{"compound": "Zn2Ga2SbAsTe2", "space_group": "Pm", "method": "r2SCAN+rVV10", "calculated minimum direct band gap [eV]": 0.85}
{"compound": "HfCe2Sr3As6", "space_group": "C2/m, monoclinic", "method": "r2SCAN+rVV10", "As 4p electron count per atom (filled states)": 4.1, "normalized first moment of the occupied As 4p projected density of states about the VBM [eV]": -1.57}
{"compound": "V6Ti2LaSr7O24", "space_group": "P4mm, tetragonal", "method": "r²SCAN", "remark": "the magnetic order is undecided", "magnetic moment per atom [Bohr magnetons per atom]": 0.00}
{"compound": "TiCl3", "space_group": "P31", "method": "r2SCAN+U+rVV10", "band gap pressure coefficient [meV/GPa]": -75.4, "calculated change in band gap per unit volumetric strain [eV]": 1.28, "calculated hydrostatic deformation potential of the lowest direct gap (dE/d ln V) [eV]": 1.35, "slope of ln(magnetic moment) vs. ln(volume)": 0.08, "K [GPa]": 16.9}